Calculated properties

Within HSE06, L21 Ni<sub>2</sub>NbGa is found to have a cell volume V (Z = 4) of 208.3 Å³.
Within r2SCAN, tetragonal GeVO<sub>4</sub> (space group I4<sub>1</sub>md) is found to have a cell volume V of 229.2 Å³ and a number of atoms in the cell of 24.